Compound; Space group; Case; Functional; Result
Zr5Ge3; Fmmm, #69; -; r2SCAN meta-GGA; N(E) within ~0.4 eV of EF 0.857 states/eV per atom
Zr5TiN6; P-3m1; neutral Ti-on-Zr antisite (site 1 of 3), 36-atom cell; HSEsol; N(E) within ~0.4 eV of EF 0.296 states/eV per atom
IrMn; P4/mmm, #123; +0.5% equibiaxial strain in (001); PBEsol+SOC; "N(E) within ~0.4 eV of EF 0.990 states/eV per atom; highest spin magnetic moment among all atomic sites 2.097 μ_B; magnitude of the largest atomic orbital magnetic moment 0.065 μ_B"
In3NAs2; P3m1, #156; at 3 GPa; r2SCAN meta-GGA; N(E) within ~0.4 eV of EF 0.101 states/eV per atom